At the PBEsol+DMFT level, the (001) surface of Nb4O5 (P42/nmc) (4.8 Å film) shows a Sommerfeld coefficient γ of 18.351 mJ/(mol K²). According to r2SCAN meta-GGA, cadmium pyroniobate (Cd2Nb2O7) (Ima2, orthorhombic) has a constant-volume heat capacity (Cv, 50 K) of 54 J/(mol K), a constant-volume heat capacity (Cv, 100 K) of 111 J/(mol K), a constant-volume heat capacity (Cv, 200 K) of 184 J/(mol K), a constant-volume heat capacity (Cv, 298 K) of 220 J/(mol K), a constant-volume heat capacity (Cv, 600 K) of 257 J/(mol K) and a constant-volume heat capacity (Cv, 1000 K) of 267 J/(mol K). At the PBEsol+DMFT level, Ta$_2$PtPd (Cmmm, orthorhombic) shows a Sommerfeld coefficient γ of 6.568 mJ/(mol K²). At the r2SCAN meta-GGA level, Mg$_2$NbRh$_3$ (P4/mmm, tetragonal) shows a formation energy relative to the convex hull of 48 meV atom⁻¹, an atomization energy per atom of 4.92 eV atom⁻¹, a density of states at the Fermi energy of 0.33 per eV per atom, a band-structure Sommerfeld coefficient γ$_{band}$ of 4.62 mJ/(mol K²) and a mass density of 8.11 g/cm³.